First-principles data

optB88-vdW run on RuNiRh (No. 107) finished: volume of the conventional unit cell = 78.31 Å³, number of atoms in the cell = 6, volume per atom = 13.05 Å³
r2SCAN run on NaCa2Ta2NbN6 (No. 12) finished: volume of the conventional unit cell (24 atoms) = 286.8 Å³, volume per atom = 11.95 Å³
PBEsol run on LaCuO2 (No. 194) finished: volume of the conventional unit cell = 141.7 Å³, number of atoms in the cell = 8
PBE+U run on AlInGa2Zn2O8 (No. 12) finished: volume of the conventional unit cell = 312.1 Å³, number of formula units Z = 2, volume per atom = 11.15 Å³
r2SCAN run on Ga3P2As (No. 164) finished: volume of the conventional unit cell = 104.8 Å³, number of atoms in the cell = 6, volume per atom = 17.47 Å³
r2SCAN+D3(BJ) run on AlSeF (No. 12) finished: volume of the conventional unit cell = 230.3 Å³, number of atoms in the cell = 12, volume per atom = 19.20 Å³
r2SCAN run on YPdGe2 (Immm) finished: volume of the conventional unit cell = 617.9 Å³, number of formula units Z = 8, volume per atom = 19.31 Å³
PET-OMat-S (machine-learned potential) run on Pb4CdSTe4 (R-3m) finished: volume of the conventional unit cell (hexagonal axes, Z = 3) = 968.5 Å³
r2SCAN+rVV10 run on C14H8Br6 (No. 2) finished: volume of the conventional unit cell = 797.4 Å³, number of formula units Z = 2
vdW-DF3-opt1 run on CaRu2GeAs (No. 107) finished: volume of the conventional unit cell = 178.3 Å³, number of formula units Z = 2
r2SCAN run on W2Ti (Cmcm) finished: volume of the conventional unit cell (Z = 4) = 190.9 Å³, volume per atom = 15.91 Å³
LDA run on GeBi2S2Te2 (Imm2) finished: volume of the conventional unit cell (14 atoms) = 396.9 Å³
LDA run on ScNi5 (No. 216) finished: volume of the conventional unit cell (24 atoms) = 276.8 Å³, volume per atom = 11.53 Å³
r2SCAN+rVV10 run on C28H26N4NiS4 (No. 2) finished: volume of the conventional unit cell = 640.1 Å³, number of formula units Z = 1
SevenNet-0 (machine-learned potential) run on CdSiN2 (No. 187) finished: volume of the conventional unit cell (4 atoms) = 52.28 Å³
MEAM (force field) run on MgAl (No. 227) finished: volume of the conventional unit cell (Z = 16) = 635.3 Å³
r2SCAN run on HfCo3 (Pm-3m) finished: volume of the conventional unit cell = 50.84 Å³, number of atoms in the cell = 4
r2SCAN run on VCo (No. 227) finished: volume of the conventional unit cell (Z = 8) = 189.1 Å³, volume per atom = 11.82 Å³
rVV10 run on Sc3CF3 (No. 148) finished: volume of the conventional unit cell (hexagonal axes, 42 atoms) = 570.6 Å³
r2SCAN+D3(BJ) run on Cd5OS4 (No. 119) finished: volume of the conventional unit cell = 456.1 Å³, number of atoms in the cell = 20, volume per atom = 22.80 Å³
r2SCAN run on KInO2 (No. 166) finished: volume of the conventional unit cell (hexagonal axes, 12 atoms) = 203.3 Å³
HSE06+D3 run on PbSnS2 (P21/c) finished: volume of the conventional unit cell (Z = 4) = 382.9 Å³, volume per atom = 23.93 Å³
rVV10 run on MgGa2Te4 (No. 166) finished: volume of the conventional unit cell (hexagonal axes) = 673.2 Å³, number of atoms in the cell = 21, volume per atom = 32.06 Å³
LDA run on ZrMoC2 (R-3m) finished: volume of the conventional unit cell (hexagonal axes) = 133.2 Å³, number of atoms in the cell = 12
r2SCAN+rVV10 run on MnO(H2AsO4)(OH) (No. 4) finished: volume of the conventional unit cell (Z = 2) = 209.0 Å³
rev-vdW-DF2 run on cassiterite (tin(IV) oxide) finished: volume of the conventional unit cell = 76.41 Å³, number of atoms in the cell = 6, volume per atom = 12.74 Å³
rev-vdW-DF2 run on KCuSe2 (No. 62) finished: volume of the conventional unit cell (16 atoms) = 379.4 Å³, volume per atom = 23.71 Å³
BEEF-vdW run on MoPdPt (No. 65) finished: volume of the conventional unit cell (Z = 4) = 187.3 Å³
r2SCAN+U run on BaNi2TiO6 (No. 1) finished: volume of the conventional unit cell = 468.4 Å³, number of atoms in the cell = 40, volume per atom = 11.71 Å³
SevenNet-l3i5 (machine-learned potential) run on PbTiAs2O8 (C2/m) finished: volume of the conventional unit cell = 355.3 Å³, number of formula units Z = 2, volume per atom = 14.81 Å³
MACE-MPA-0 (machine-learned potential) run on LiPbBi (No. 216) finished: volume of the conventional unit cell (12 atoms) = 408.4 Å³
PET-OMAD-S+D3(BJ) (machine-learned potential) run on InAl2N3 (Cm) finished: volume of the conventional unit cell = 282.1 Å³, number of formula units Z = 4, volume per atom = 11.75 Å³